Task: estimate the DFT-r2SCAN result for Pt2GaGe (space group Pmmn).
Answer: spectral position of the reflectivity minimum 490 nm and reflectivity at the dip 48 %

Task: estimate the WC result for tetragonal SrNa2S2 (space group I4/mmm) (remark: doubtful).
Answer: directionally averaged hole effective mass (harmonic mean) 0.628 m_0

Q: What does r2SCAN+U give for FeTiTaO6 (space group P42nm)?
A: The net magnetic moment μ is 0.00 μB/atom.

Q: What does DFT-r2SCAN give for hexagonal YMgAl (space group P-62m)?
A: The intrinsic resistivity at 300 K is 36.0 μΩ-cm.

Task: estimate the DFT-r2SCAN result for tetragonal Rh2MoGa (space group P4/mmm).
Answer: lightness in the CIE L*a*b* color space 83, CIELAB a* -2, b* value 4 and metric chroma C*_ab 5

Task: estimate the r2SCAN+rVV10 result for orthorhombic C4H3CuI2N2 (space group P2_12_12_1).
Answer: VB1–VB2 splitting 0.00 eV

Task: estimate the DFT-r2SCAN result for CaIr2AlSi (space group P4/nmm).
Answer: maximum ρλ over the transport axes 18.3 ×10⁻¹⁶ Ω m²

Q: What does DFT-HSE06 give for orthorhombic Sr2SnTeSe5 (space group Cmc2_1)?
A: The theoretical band gap is 0.00 eV.

Q: What does DFT-r2SCAN give for a (101) slab of tetragonal Ca4PtAu (space group P4/mmm) (16.2 Å film)?
A: The density of states within about 0.2 eV of the Fermi energy is 0.388 states/eV per atom.

Q: What does diffusion Monte Carlo on cohesion (with LDA's fixed nodes, against r2SCAN) give for Mg5Se4S (space group R-3m)?
A: The cohesive energy correction ΔE_coh from diffusion quantum Monte Carlo is -0.04 eV atom⁻¹.

Task: estimate the DFT-r2SCAN result for tetragonal U3Fe2C5 (space group I4/mmm).
Answer: K_0 175 GPa

Q: What does r2SCAN+rVV10 give for tetragonal AgAu2GeTe4 (space group I-42m)?
A: The zz component of the Te electric-field-gradient tensor in its principal axis system is 37.7 ×10²¹ V/m² and the η of the EFG at Te is 0.42.

Q: What does DFT-r2SCAN give for cubic CaLaCuAl (space group F-43m)?
A: The formation energy from the elements is -0.18 eV atom⁻¹.

Q: What does r2SCAN+DMFT at 600 K with a fixed double counting, paramagnetic give for orthorhombic TiPtSi (space group Pnma)?
A: The DMFT spectral gap in the paramagnetic state is 0.0 eV, the DFT+DMFT mass enhancement factor is 1.15, the linear specific-heat coefficient γ (DMFT, per f.u.) is 1.1 mJ/(mol K²), the maximum DMFT instantaneous local moment √⟨m_z²⟩ is 1.61 Bohr magnetons and the maximum persistent local magnetic moment along one axis in the paramagnetic state (DMFT) is 0.09 Bohr magnetons.

Task: estimate the r2SCAN+U result for the (001) surface of MgFeGaO4 (space group P4122).
Answer: surface energy per unit area 1.56 J/m²

Task: estimate the DFT-r2SCAN result for amorphous HfZrLaAlOxNy (Hf:Zr:La:Al = 39:27:26:8, O:N = 58:42) (remark: a learned potential made the glass).
Answer: DC dielectric constant 23.781

Q: What does DFT-r2SCAN give for DyMgPd (space group P-62m)?
A: The ε_2 at 0.5 eV excluding the intraband (Drude) term is 95, the ε_2 at 0.75 eV excluding the intraband (Drude) term is 68, the ε_2 at 1 eV excluding the intraband (Drude) term is 39, the ε_2 at 1.25 eV excluding the intraband (Drude) term is 21, the ε_2 at 1.5 eV excluding the intraband (Drude) term is 18 and the ε_2 at 2 eV excluding the intraband (Drude) term is 14.

Q: What does DFT-r2SCAN give for dilute-limit Si incorporation in cubic Nb4Ni2N (space group Fd-3m) (remark: it replaces Ni; with a chemical potential of -0.68 eV for the replaced atom)?
A: The solution enthalpy referenced to the pure solute element is -1.81 eV.

Q: What does DFT-r2SCAN give for orthorhombic GaAsSe (space group Pnma)?
A: The net magnetic moment μ is 0.00 μB/atom.

Task: estimate the DFT-r2SCAN result for Li2NdErSe4 (space group P2/m).
Answer: VB1–VB2 splitting 0.07 eV

Q: What does DFT-r2SCAN give for tetragonal Cu2MgSnS4 (space group P-42m)?
A: The shear modulus is 27 GPa and the E is 73 GPa.

Task: estimate the PBEsol+SOC result for tetragonal BaNi3Si (space group P4/nmm) (on the lattice of BaAu3Si).
Answer: net magnetic moment μ 0.11 μB/atom

Task: estimate the DFT-HSE06 result for orthorhombic MnPuO4 (space group Cmmm).
Answer: theoretical band gap 0.79 eV

Q: What does r2SCAN+rVV10 with HSE06 band edges give for hexagonal Pm(0001)/InSe(0001) [P6_3/mmc] (remark: this method failed a lab check: a barrier's change between two metals on one substrate; 4f levels left out)?
A: The electron injection barrier is 0.54 eV and the hole injection barrier is 0.58 eV.